Calculated properties

formula	space group	method	result
Pt3Ge4	C2/m, No. 12	DFT-r2SCAN	nearest-neighbour Pt–Ge distance 2.45 Å
KFe(SO4)2 (potassium iron(III) sulfate)	C2/m, No. 12	r²SCAN+U	nearest-neighbour S–O distance 1.45 Å; nearest-neighbour Fe–O distance 1.97 Å; nearest-neighbour K–O distance 2.83 Å